Calculated properties

crystal & symmetry & theory & result \\
\hline
KPb2PuBr8 & P2/m & r2SCAN+U & nearest neighbours (Pu–Br) 2.89 Å; nearest neighbours (Pb–Br) 2.95 Å; nearest neighbours (K–Br) 3.22 Å \\
cubic MgTiAuZn & F$\bar{4}$3m, cubic & r²SCAN & nearest neighbours (Mg–Au) 2.78 Å; nearest neighbours (Mg–Zn) 2.78 Å; nearest neighbours (Ti–Au) 2.78 Å \\
C6H4O2NBr & P-1 & r2SCAN+rVV10 & nearest neighbours (C–H) 1.08 Å; nearest neighbours (O–N) 1.23 Å; nearest neighbours (C–C) 1.38 Å; nearest neighbours (C–Br) 1.89 Å \\
tetragonal SrFeNiP$_2$ & I$\bar{4}$m2, tetragonal & r²SCAN & nearest neighbours (Fe–P) 2.24 Å; nearest neighbours (Ni–P) 2.24 Å; nearest neighbours (Sr–P) 3.23 Å \\
monoclinic Pd$_4$PtBi & C2/m, monoclinic & r²SCAN & nearest neighbours (Pd–Pd) 2.82 Å; nearest neighbours (Pd–Pt) 2.83 Å; nearest neighbours (Pd–Bi) 2.85 Å \\
tetragonal Ca$_8$As$_5$H & I$\bar{4}$, tetragonal & r2SCAN+rVV10 & nearest neighbours (Ca–As) 2.88 Å; nearest neighbours (Ca–H) 2.91 Å \\
NaBaBS3 & C2/m & r²SCAN & nearest neighbours (B–S) 1.81 Å; nearest neighbours (Na–S) 2.75 Å; nearest neighbours (Ba–S) 3.25 Å \\
trigonal RbSrInCl$_6$ & P$\bar{3}$1c, trigonal & r2SCAN+rVV10 & nearest neighbours (In–Cl) 2.53 Å; nearest neighbours (Sr–Cl) 2.89 Å; nearest neighbours (Rb–Cl) 3.23 Å \\
monoclinic Tl$_3$CeDy$_2$S$_6$ & C2/m, monoclinic & r2SCAN+rVV10 & nearest neighbours (Dy–S) 2.74 Å; nearest neighbours (Ce–S) 2.84 Å; nearest neighbours (Tl–S) 3.18 Å \\
quadruple perovskite PrCu₃Ru₄O₁₂ & - & r2SCAN+U & nearest neighbours (Cu–O) 1.97 Å; nearest neighbours (Ru–O) 2.00 Å; nearest neighbours (Pr–O) 2.63 Å \\
monoclinic La$_4$Co$_2$Sn$_5$ & C2/m, monoclinic & r²SCAN & nearest neighbours (Co–Sn) 2.61 Å; nearest neighbours (La–Co) 3.22 Å; nearest neighbours (La–Sn) 3.23 Å \\
K2SrCeO4 & P2/m & r²SCAN & nearest neighbours (Ce–O) 2.19 Å; nearest neighbours (Sr–O) 2.51 Å; nearest neighbours (K–O) 2.73 Å \\
cubic NiPtF$_6$ & Fm$\bar{3}$m, cubic & r2SCAN+U & nearest neighbours (Pt–F) 1.94 Å; nearest neighbours (Ni–F) 1.98 Å \\
monoclinic Zr$_5$Bi$_2$ & C2/c, monoclinic & r²SCAN & nearest neighbours (Zr–Zr) 3.05 Å; nearest neighbours (Zr–Bi) 3.09 Å \\
orthorhombic Rb$_2$AgAlSb$_2$ & Ibam, orthorhombic & r2SCAN+rVV10 & nearest neighbours (Al–Sb) 2.74 Å; nearest neighbours (Ag–Sb) 2.96 Å; nearest neighbours (Rb–Sb) 3.60 Å \\
orthorhombic TlMnCl$_4$ & Cccm, orthorhombic & r2SCAN+U+rVV10 & nearest neighbours (Mn–Cl) 2.27 Å; nearest neighbours (Tl–Cl) 3.17 Å \\
trigonal RbAgNpBr$_6$ & P$\bar{3}$1c, trigonal & r2SCAN+rVV10 & nearest neighbours (Np–Br) 2.77 Å; nearest neighbours (Ag–Br) 2.86 Å; nearest neighbours (Rb–Br) 3.36 Å \\
cubic Cs$_2$KCmCl$_6$ & Fm$\bar{3}$m, cubic & r2SCAN+rVV10 & nearest neighbours (Cm–Cl) 2.68 Å; nearest neighbours (K–Cl) 2.92 Å; nearest neighbours (Cs–Cl) 3.96 Å \\
rhombohedral CuZnSe$_2$ & R3m, rhombohedral & r²SCAN & nearest neighbours (Cu–Se) 2.38 Å; nearest neighbours (Zn–Se) 2.42 Å \\
hexagonal Rb$_5$AuAs$_2$ & P6$_3$/mmc, hexagonal & r2SCAN+rVV10 & nearest neighbours (Au–As) 2.49 Å; nearest neighbours (Rb–As) 3.40 Å; nearest neighbours (Rb–Au) 3.42 Å \\
triclinic Ca$_3$AlTi$_2$Si$_3$O$_{14}$F & P$\bar{1}$, triclinic & r²SCAN & nearest neighbours (Si–O) 1.63 Å; nearest neighbours (Al–F) 1.84 Å; nearest neighbours (Ti–O) 1.85 Å; nearest neighbours (Ca–O) 2.25 Å; nearest neighbours (Ca–F) 2.29 Å \\
Mg4Pt2AlGe & P-6m2 & r²SCAN & nearest neighbours (Pt–Al) 2.52 Å; nearest neighbours (Pt–Ge) 2.52 Å; nearest neighbours (Mg–Mg) 2.81 Å; nearest neighbours (Mg–Pt) 2.82 Å \\
LiSr2Pt2Al & Ibam & r²SCAN & nearest neighbours (Pt–Al) 2.51 Å; nearest neighbours (Li–Pt) 2.73 Å; nearest neighbours (Sr–Pt) 3.14 Å \\
orthorhombic Fe$_2$Ge & Pnma, orthorhombic & r²SCAN & nearest neighbours (Fe–Ge) 2.50 Å \\